Computed values

Crystal  Symmetry  Case  Theory  Remark  Result
Ag₂VO₂(AsO₄)  P-1  Va_V, in the growth limit that most favours this defect  r2SCAN with HSE06 band edges  -  charge-state -1 formation energy (EF at the VB maximum) 5.63 eV; charge-state -3 formation energy (EF at the VB maximum) 9.63 eV; charge-state -4 formation energy (EF at the VB maximum) 11.67 eV
SrLuCuS₃  Cmcm  Li_Sr, in the growth limit that most favours this defect  r2SCAN with HSE06 band edges  -  charge-state 0 formation energy (EF at the VB maximum) 1.18 eV; charge-state -1 formation energy (EF at the VB maximum) 1.23 eV
spinel AgIn₅S₈  -  In_S, 16e site, x = 0.38, y = 0.38, z = 0.38, in the growth limit that most favours the defect  r2SCAN with HSE06 band edges  further charges may be stable  charge-state +3 formation energy (EF at the VB maximum) -1.69 eV; charge-state +2 formation energy (EF at the VB maximum) -0.84 eV; charge-state +1 formation energy (EF at the VB maximum) 0.07 eV; charge-state 0 formation energy (EF at the VB maximum) 1.00 eV
Cu₂MgSiSe₂S₂  Fmm2  S_Se, in the growth limit that most favours this defect  r2SCAN with HSE06 band edges  -  charge-state 0 formation energy (EF at the VB maximum) -0.03 eV; charge-state -1 formation energy (EF at the VB maximum) 2.89 eV; charge-state -2 formation energy (EF at the VB maximum) 5.02 eV
zinc telluride  P6₃mc  Te_Zn, 2b site at fractional coordinates 1/3, 2/3, 0.75, optimal growth conditions for forming this defect  r2SCAN+rVV10 with HSE06 band edges  further charges may be stable  charge-state +2 formation energy (EF at the VB maximum) 1.14 eV; charge-state +1 formation energy (EF at the VB maximum) 1.31 eV; charge-state 0 formation energy (EF at the VB maximum) 1.79 eV; charge-state -1 formation energy (EF at the VB maximum) 3.29 eV; charge-state -2 formation energy (EF at the VB maximum) 4.64 eV
monoclinic gallium oxide  -  Sb_Ga, 4i, frac. coords. 0.34 0 0.19, growth conditions minimizing the defect's E_form  r2SCAN with HSE06 band edges  -  charge-state +2 formation energy (EF at the VB maximum) -4.81 eV; charge-state 0 formation energy (EF at the VB maximum) 2.18 eV
AgCuCdSnSe₄  I-4  Li_Cd, in the growth limit that most favours this defect  r2SCAN+rVV10 with HSE06 band edges  -  charge-state 0 formation energy (EF at the VB maximum) 0.59 eV; charge-state -1 formation energy (EF at the VB maximum) 0.62 eV
ordered Mg₀.₂₅Zn₀.₇₅S  I-42m  Zn_Mg, in the growth limit that most favours this defect  r2SCAN with HSE06 band edges  -  charge-state +2 formation energy (EF at the VB maximum) 0.35 eV; charge-state 0 formation energy (EF at the VB maximum) -0.07 eV
Ca2Ta2O7  C2/m  interstitial Ta, in the growth that favours it most  r2SCAN with HSE06 band edges  -  charge-state +3 formation energy (EF at the VB maximum) -7.08 eV; charge-state +2 formation energy (EF at the VB maximum) -3.68 eV; charge-state +1 formation energy (EF at the VB maximum) 0.27 eV; charge-state 0 formation energy (EF at the VB maximum) 4.53 eV
CaAlO(BO₃)  Ccc2  Mg_Al, in the growth limit that most favours this defect  r2SCAN with HSE06 band edges  further charges may be stable  charge-state 0 formation energy (EF at the VB maximum) 2.17 eV; charge-state -1 formation energy (EF at the VB maximum) 4.55 eV
2H-tungsten ditelluride  -  Re_W, in the growth limit that most favours this defect  r2SCAN+rVV10 with HSE06 band edges  -  charge-state +1 formation energy (EF at the VB maximum) 0.31 eV; charge-state -1 formation energy (EF at the VB maximum) 2.31 eV
AuOF  R-3  Tm on Au's site, in equilibrium with the phases into which the crystal would decompose  r2SCAN with HSE06 band edges  -  charge-state +2 formation energy (EF at the VB maximum) 2.90 eV; charge-state +1 formation energy (EF at the VB maximum) 2.32 eV; charge-state 0 formation energy (EF at the VB maximum) 3.16 eV
tetragonal tungsten trioxide  P4/ncc  v_O, growth environment most conducive to this defect, lattice site 4c (0.25, 0.25, 0.5)  r2SCAN with HSE06 band edges  further charges may be stable; The perfect crystal gains by a distortion that a defect or a carrier set off in the larger supercell, so it is probably unstable at 0 K, and these numbers are for the undistorted form  charge-state +2 formation energy (EF at the VB maximum) -4.57 eV; charge-state +1 formation energy (EF at the VB maximum) -2.23 eV; charge-state 0 formation energy (EF at the VB maximum) 0.12 eV
RhSnS  P2₁/c  Hᵢ, in the growth limit that most favours this defect  r2SCAN with HSE06 band edges  -  charge-state +1 formation energy (EF at the VB maximum) 0.97 eV; charge-state 0 formation energy (EF at the VB maximum) 1.49 eV
ordered In₀.₈₇₅Ga₀.₁₂₅P  F-43m  v_P, 16e site, x = 0.88, y = 0.88, z = 0.88, in the growth limit that most favours the defect  r2SCAN+rVV10 with HSE06 band edges  -  charge-state +1 formation energy (EF at the VB maximum) 1.02 eV; charge-state 0 formation energy (EF at the VB maximum) 2.01 eV; charge-state -1 formation energy (EF at the VB maximum) 3.04 eV; charge-state -2 formation energy (EF at the VB maximum) 4.87 eV
yttrium scandate  P6₃cm  v_O, growth environment most conducive to this defect, lattice site 6c (0.36, 0, 0.44)  r2SCAN with HSE06 band edges  further charges may be stable  charge-state +2 formation energy (EF at the VB maximum) -7.02 eV; charge-state +1 formation energy (EF at the VB maximum) -3.68 eV; charge-state 0 formation energy (EF at the VB maximum) 0.63 eV
silicon carbide  P3m1  Al_C, Wyckoff position 1c at (2/3, 1/3, 0.95), chemical potential limit giving the lowest defect formation energy  r2SCAN with HSE06 band edges  -  charge-state +3 formation energy (EF at the VB maximum) 4.41 eV; charge-state +1 formation energy (EF at the VB maximum) 5.87 eV; charge-state 0 formation energy (EF at the VB maximum) 7.32 eV; charge-state -1 formation energy (EF at the VB maximum) 9.31 eV
kesterite AgCuZnSnSe₄  -  Sb_Sn, in the growth limit that most favours this defect  r2SCAN+rVV10 with HSE06 band edges  -  charge-state +1 formation energy (EF at the VB maximum) 0.30 eV; charge-state 0 formation energy (EF at the VB maximum) 0.77 eV; charge-state -1 formation energy (EF at the VB maximum) 1.61 eV
yttrium carbodiimide  R-3c  O_N, atomic chemical potentials pinned by the products of host decomposition  r2SCAN with HSE06 band edges  -  charge-state +1 formation energy (EF at the VB maximum) -0.05 eV; charge-state 0 formation energy (EF at the VB maximum) 3.43 eV; charge-state -1 formation energy (EF at the VB maximum) 6.41 eV
Ruddlesden-Popper K₃Zn₂F₇  -  Znᵢ, in the growth limit that most favours this defect  r2SCAN with HSE06 band edges  further charges may be stable  charge-state +2 formation energy (EF at the VB maximum) -4.86 eV; charge-state 0 formation energy (EF at the VB maximum) 3.70 eV
SrCaNF  R3m  v_Ca, in the growth limit that most favours this defect  r2SCAN with HSE06 band edges  -  charge-state -1 formation energy (EF at the VB maximum) 4.66 eV; charge-state -2 formation energy (EF at the VB maximum) 5.95 eV
ZnRh2O4  Fd-3m  Cl on O's site, in the growth that favours it most  r2SCAN with HSE06 band edges  -  charge-state 0 formation energy (EF at the VB maximum) 2.96 eV; charge-state -1 formation energy (EF at the VB maximum) 5.46 eV; charge-state -2 formation energy (EF at the VB maximum) 8.95 eV
ordered In₀.₅Al₀.₅P  P-4m2  v_Al, in the growth limit that most favours this defect  r2SCAN with HSE06 band edges  -  charge-state -3 formation energy (EF at the VB maximum) 6.84 eV
ordered Mg₀.₅Zn₀.₅Se  Cm  Zn_Se, 2a (0.93, 0, 0.32), allowed μi giving the lowest defect ΔHf  r2SCAN+rVV10 with HSE06 band edges  further charges may be stable  charge-state +2 formation energy (EF at the VB maximum) -0.14 eV; charge-state +1 formation energy (EF at the VB maximum) 1.23 eV; charge-state 0 formation energy (EF at the VB maximum) 2.84 eV; charge-state -1 formation energy (EF at the VB maximum) 5.47 eV; charge-state -2 formation energy (EF at the VB maximum) 8.54 eV
FrSc(SeO₄)₂  P-3  F_O, site 2d, (x, y, z) = (1/3, 2/3, 0.13), μi set by the compound's decomposition phases  r2SCAN with HSE06 band edges  -  charge-state +1 formation energy (EF at the VB maximum) -1.49 eV; charge-state 0 formation energy (EF at the VB maximum) 1.25 eV; charge-state -1 formation energy (EF at the VB maximum) 4.37 eV
Sr2ScGaO5  Ima2  Si on Ga's site, in the growth that favours it most  r2SCAN with HSE06 band edges  -  charge-state +1 formation energy (EF at the VB maximum) -2.10 eV
AgZnAsO₄  I-4  Ag_Zn, atomic chemical potentials pinned by the products of host decomposition  r2SCAN with HSE06 band edges  further charges may be stable  charge-state 0 formation energy (EF at the VB maximum) 1.24 eV; charge-state -1 formation energy (EF at the VB maximum) 2.62 eV
Cu₂HfTe₃  C2/m  N_Te, 4i, frac. coords. 0.08 0 0.82, growth conditions minimizing the defect's E_form  r2SCAN with HSE06 band edges  -  charge-state 0 formation energy (EF at the VB maximum) 1.54 eV; charge-state -1 formation energy (EF at the VB maximum) 1.56 eV
Ba₃Y₂O₆  I4/mmm  Oᵢ, in the growth limit that most favours this defect  r2SCAN with HSE06 band edges  further charges may be stable  charge-state -2 formation energy (EF at the VB maximum) 2.91 eV
Zn2TeS  Cm  N on S's site, site 2a at 0.18 0 0.05, in the growth that favours it most  r2SCAN with HSE06 band edges  -  charge-state 0 formation energy (EF at the VB maximum) 2.24 eV; charge-state -1 formation energy (EF at the VB maximum) 2.29 eV
anorthite (CaAl2Si2O8)  P-1  interstitial H, in the growth that favours it most  r2SCAN with HSE06 band edges  -  charge-state +1 formation energy (EF at the VB maximum) -2.41 eV; charge-state -1 formation energy (EF at the VB maximum) 6.79 eV
smirnite (Bi₂O₂(TeO₃))  -  v_O, 4a (0, 0, 0.27), allowed μi giving the lowest defect ΔHf  r2SCAN+rVV10 with HSE06 band edges  further charges may be stable  charge-state +2 formation energy (EF at the VB maximum) -3.02 eV; charge-state 0 formation energy (EF at the VB maximum) 1.93 eV